Simulation summary

optB86b-vdW predicts that A15 AuV3 has a density of states within about 0.2 eV of the Fermi level of 1.794 states/eV per atom.